Calculated properties

r²SCAN+rVV10 gives Zn3Ag2SiAs4 in P-1 a unit cell volume (40 atoms) of 812.0 Å³.
DFT-PBEsol predicts that AlZr3C3 in P6_3/mmc has a unit cell volume of 193.3 Å³, a number of atoms in the cell of 14 and a volume per atom of 13.81 Å³.
DFT-r2SCAN gives Ni2Mo in P6/mmm a volume of the unit cell of 36.03 Å³, a number of formula units Z of 1 and a volume per atom of 12.01 Å³.
optB88-vdW predicts that YCI in C2/m has a volume of the conventional unit cell of 296.5 Å³ and a number of formula units Z of 4.
r²SCANh predicts that FeNi15Sr16O48 in Cm has a cell volume (Z = 2) of 1914 Å³ and a volume per atom of 11.96 Å³.
DFT-r2SCAN gives Sc2PSb in P4/mmm a volume of the unit cell of 88.92 Å³, a number of atoms in the cell of 4 and a volume per atom of 22.23 Å³.
DFT-r2SCAN predicts that YCo3B2 in P6/mmm has a volume of the unit cell of 64.26 Å³ and a number of formula units Z of 1.
r²SCAN+rVV10 gives germanium diphosphide (GeP2) in P-42_1m a cell volume (6 atoms) of 124.4 Å³.
DFT-PBEsol gives Sr2ZrSnO6 in Fm-3m a unit cell volume of 546.3 Å³, a number of formula units Z of 4 and a volume per atom of 13.66 Å³.
DFT-r2SCAN predicts that tetragonal diiron boride has a unit cell volume (Z = 4) of 109.8 Å³.
PET-OMat-S (machine-learned potential) gives SmAgO3 in Pm-3m a unit-cell volume (Z = 1) of 66.61 Å³.
PBEsol+U predicts that Ga2ZnSeSTe2 in P1 has a cell volume (Z = 1) of 179.8 Å³.